First-principles data

- SiGe5N8 (Pm, no. 6): DFT-PBEsol unit cell volume 170.8 Å³, number of formula units Z 1, volume per atom 12.20 Å³
- AgNaS (Cmme, no. 67): PBEsol+D3(BJ) (remark: doubtful: it relaxed to a cell whose proportions differ from the given one's by over 8%) unit cell volume (Z = 4) 262.7 Å³
- ZnGeN2 (P-6m2, no. 187): PBE+D3(BJ) unit cell volume 51.71 Å³, number of atoms in the cell 4
- Mn2HfSr3O9 (P4mm, no. 99): DFT-PBEsol cell volume V 178.5 Å³, number of atoms in the cell 15
- In2Ca2O5 (Ima2, no. 46): DFT-PBE conventional cell volume 526.2 Å³, number of formula units Z 4, volume per atom 14.62 Å³
- CrVO5 (Pnma): r²SCAN+U unit cell volume 369.9 Å³, number of atoms in the cell 28
- Ga2In3As5 (I-4m2, no. 119): DFT-PBE cell volume V 544.5 Å³, number of atoms in the cell 20, volume per atom 27.22 Å³
- Mn8Fe3H22 (P-43m): DFT-r2SCAN volume of the unit cell (33 atoms) 236.6 Å³, volume per atom 7.170 Å³